C14H11F6N2OP (space group P-1) by r²SCAN+rVV10 shifted to the HSE06 gap => computed onset above band gap 0.05 eV, onset of direct absorption at 10 per μm 2.93 eV, direct absorption at 589 nm 0.00 per μm, efficiency of an ideal solar cell 0.5 μm thick by direct absorption 5.6 %
Cs2CeAc2S6 (space group C2/m) by r²SCAN+rVV10 shifted to the HSE06 gap => computed onset above band gap 0.17 eV, onset of direct absorption at 10 per μm 2.81 eV, direct absorption at 589 nm 0.00 per μm, efficiency of an ideal solar cell 0.5 μm thick by direct absorption 8.3 %
Ba3ZnSi2 (space group P2_1/c) by r²SCAN shifted to the HSE06 gap => computed onset above band gap 0.16 eV, onset of direct absorption at 10 per μm 1.29 eV, direct absorption at 589 nm 40 per μm, efficiency of an ideal solar cell 0.5 μm thick by direct absorption 24.0 %
KPb2UCl8 (space group P2/m) by r²SCAN+U shifted to the HSE06 gap => computed onset above band gap 0.41 eV, onset of direct absorption at 10 per μm 5.26 eV, direct absorption at 589 nm 0.00 per μm, efficiency of an ideal solar cell 0.5 μm thick by direct absorption 12.5 %
PbCuAsS3 (space group Pmn21) by r²SCAN shifted to the HSE06 gap => computed onset above band gap 0.49 eV, onset of direct absorption at 10 per μm 2.69 eV, direct absorption at 589 nm 0.52 per μm, efficiency of an ideal solar cell 0.5 μm thick by direct absorption 15.3 %
NaLiZn2F8 (space group C2/m) by r²SCAN shifted to the HSE06 gap => computed onset above band gap 0.13 eV, onset of direct absorption at 10 per μm 2.36 eV, direct absorption at 589 nm 0.00 per μm, efficiency of an ideal solar cell 0.5 μm thick by direct absorption 15.2 %
Rb3WF7 (space group P4/mbm) by r²SCAN+U shifted to the HSE06 gap => computed onset above band gap 3.71 eV, onset of direct absorption at 10 per μm 6.53 eV, direct absorption at 589 nm 0.00 per μm, efficiency of an ideal solar cell 0.5 μm thick by direct absorption 0.1 %
MnUO4 (space group Cmmm) by r²SCAN+U shifted to the HSE06 gap => computed onset above band gap 0.06 eV, onset of direct absorption at 10 per μm 2.22 eV, direct absorption at 589 nm 5.2 per μm, efficiency of an ideal solar cell 0.5 μm thick by direct absorption 21.6 %